β-USi2 in P6/mmm, +3% biaxial strain in the (10-10) plane | PBEsol | cell length c 3.869 angstrom | volumetric mass density 9.095 g/cm³ | average nearest-neighbour interatomic distance 2.510 angstrom | shortest U nearest-neighbour distance 2.949 angstrom | maximum distance from U to its first-shell neighbors 3.048 angstrom | lattice strain perpendicular to the (10-10) planes -2.658 %; vs lab value: unstrained USi2 (β, hexagonal, P6/mmm): a = 4.028, c = 3.852 Å (X-ray diffraction), density = 9.25 g/cm³ (X-ray density)
As$_2$Te$_2$S in P-1, T = 600 K | r2SCAN+rVV10 | median mean free path of heat-carrying phonons 8.3 nm | median group velocity of heat-carrying phonons 1.4 km/s | κ-weighted median phonon relaxation time 5.7 ps
HfSn$_2$S$_5$Se in P3m1 | r2SCAN+D3(BJ) | lowest zone-center optical phonon frequency (negative if imaginary) 19.78 cm-1
CrN$_2$ in P-6m2 | r2SCAN + spin-orbit coupling (remark: The undoped crystal's own electrons and holes change the coefficient by 10 μV/K or more up to 10¹⁸ per cm³ at 600 K and up to 10¹⁹ at 900 K, and the second set's often at heavier doping and lower temperature too. Those values hang on the gap, and on giving electrons and holes the same relaxation time. r2SCAN usually makes a gap too narrow. HSE06 gives these bands a gap of 0.47 eV) | σ/τ at zero doping and T = 300 K 5.1e-05 ×10¹⁸ per Ω m s | σ/τ at zero doping and T = 600 K 0.032 ×10¹⁸ per Ω m s | σ/τ at zero doping and T = 900 K 0.38 ×10¹⁸ per Ω m s